Simulation summary

Zn3Hg3Se4S2 (space group P-42_1m) / r²SCAN+rVV10 / unit-cell volume 577.7 Å³ / number of formula units Z 2 / volume per atom 24.07 Å³
auricupride (Cu3Au) / DFT-PBE / cell volume (4 atoms) 54.69 Å³